SrAl2Sb2O7 (R32), Al on Sb's site, in the growth that favours it most by r2SCAN with HSE06 band edges (remark: further charges may be stable) -> defect formation energy at the valence band maximum (q = 0) 1.55 eV
2H-MoSeS (#186), point defect Se_i, in the growth that favours it most by r2SCAN+rVV10 with HSE06 band edges -> defect formation energy at the valence band maximum (q = +2) 3.91 eV, defect formation energy at the valence band maximum (q = +1) 4.24 eV, defect formation energy at the valence band maximum (q = 0) 3.81 eV, defect formation energy at the valence band maximum (q = -1) 5.16 eV, defect formation energy at the valence band maximum (q = -2) 6.17 eV